compound; symmetry; functional; remark; result
tetragonal BaPdSi₃; I4mm; PBEsol; -; total spin moment per formula unit 0.00 μB
orthorhombic GdCrS₃; Pnma; PBE; -; magnetic moment 4.0 μB/formula unit
orthorhombic Gd₂MnFe₂; Immm; LDA+U; another spin order may be lower; total magnetic moment 13.31 μB/formula unit
monoclinic CaSi₇N₁₀; Pc; HSE06; -; total magnetic moment 0.00 μB per formula unit
trigonal Mn ferrite; P-3m1; r²SCAN+U+rVV10; -; magnetic moment 0.00 μB per formula unit
Na2TaVO6; R3; r2SCAN; -; magnetic moment per formula unit 0.00 μB
V2SiO5; Fddd; r²SCAN+U; -; magnetic moment 0.00 μB per formula unit
hexagonal Co₆Si₂B; P-62m; r2SCAN; -; total magnetic moment 0.00 μB/formula unit
cubic HfSeS; F-43m; r²SCAN+rVV10; -; total moment μ_tot 0.00 μB per formula unit
orthorhombic Ag₂GeSeS₂; Cmc2₁; r²SCAN+rVV10; -; total spin moment per formula unit 0.00 μB
rhombohedral Fe₃GaO₆; R3; r²SCAN+rVV10; -; magnetic moment 5.0 μB per formula unit
cubic K₂TlAsTe₃; P2₁3; r²SCAN+rVV10; -; total magnetic moment per formula unit 0.00 Bohr magnetons
monoclinic BaCeTiN₃; P2₁/c; r²SCANh; the magnetic order is undecided; total magnetic moment per formula unit 1.00 μB
CeTa2B2N2; R-3m; PBE; -; magnetic moment per formula unit 0.00 μB
orthorhombic ZrAsP; Pnma; LDA; -; net moment per formula unit 0.00 μB
YIn3N4; P3m1; r2SCAN; -; net moment 0.00 μB/formula unit